Calculated properties

When scacchite (MnCl2) is calculated with PBEsol, the unit cell volume (hexagonal axes, 9 atoms) is 212.1 Å³.